Simulation summary

* hexagonal PdAs in P6<sub>3</sub>/mmc: r2SCAN meta-GGA resistivity times mean free path along worst axis 10.5 ×10⁻¹⁶ Ω m²